formula  space group  system  method  result
Mg30FeSnO32  No. 123  -  r2SCAN+U  mean atomic volume 10 Å³/atom
Sc2Fe2CoAl  No. 12  (100)-plane biaxial strain: +2%, cell clamped out of plane  PBEsol  average nearest-neighbor distance ⟨d_NN⟩ 2.628 Å; minimum first-shell coordination distance d_min of Co 2.493 Å; first-shell Co bond distance (max.) 2.500 Å
orthorhombic SrSnO3(010) deposited on tetragonal Sr2TiO4(001)  -  -  r2SCAN+rVV10  work of interfacial separation 2.88 J/m2; minimum atom–atom distance between film and substrate 2.09 Å; interface dipole potential step ΔV 2.28 eV
Sr3YIrO6  No. 167  -  r²SCAN  rate of change of band-gap energy with temperature at 300 K -1.03 meV/K; zero-point renormalization of the band gap -559 meV; total bandgap shift (zero-point + thermal) at 300 K -716 meV; band gap shift ΔE_g at 300 K relative to 0 K -157 meV; average electronic dielectric constant 4.50
CaAlSi  No. 74  -  PBEsol  longitudinal wave velocity of the polycrystalline aggregate 6.975 km s⁻¹; speed of sound (shear waves, polycrystal) 4.255 km s⁻¹; Debye temperature derived from elastic moduli 524.7 K
ScInAlN3  No. 156  -  DD-PBE0  calculated smallest direct gap 3.144 eV
Zr4Ga2CN  No. 164  -  r²SCAN  reflectance at a wavelength of 450 nm 51 %; reflectance at a wavelength of 550 nm 52 %; reflectance at a wavelength of 633 nm 53 %; reflectance at a wavelength of 650 nm 53 %
La2Rh3IrGe4  No. 115  -  r²SCAN  400–700 nm absorption cross section per volume of a sphere in water in the small-particle limit 16 μm²/μm³; 700–1350 nm absorption cross section per volume of a sphere in water in the small-particle limit 6.8 μm²/μm³
Hf8CuAu3  No. 123  neutral vacant Cu site  r²SCAN  change in net magnetic moment per vacancy 0.00 μ_B
Zr2Ni3Si  No. 166  -  r²SCAN  Fermi-level density of states 0.86 per eV per atom
BaPtTaO6  No. 149  -  HSE06  calculated minimum direct band gap 0.99 eV
YMgPtCu  F-43m  -  r²SCAN  E_form -0.7 eV/atom
Y2TiIr4P3  No. 115  -  r²SCAN  unscreened Drude plasma energy 2.14 eV; smallest eigenvalue of the unscreened plasma frequency tensor 2.01 eV; position of the lowest plasmon resonance 19.64 eV; solar absorptivity of the opaque material 56 %; visible light transmittance of a 10 nm film 30 %; energy width ΔE of the hyperbolic window 0.00 eV
ordered Hf3.5Zr0.5N3  No. 6  neutral vacant N site (site 5 of 6), 28-atom supercell  r²SCAN  density of electronic states g(E) within roughly 0.4 eV on either side of the Fermi level 0.365 states/eV per atom
SrPt2Cd4  No. 136  -  r²SCAN  energy width ΔE of the hyperbolic window 0.00 eV; average imaginary part of the interband relative permittivity (800–2500 nm) 27
NbPtZn  No. 194  -  r²SCAN  mean atoms-in-molecules (AIM) basin volume for Nb 13.7 Å³; mean atoms-in-molecules (AIM) basin volume for Pt 20.6 Å³; mean atoms-in-molecules (AIM) basin volume for Zn 11.5 Å³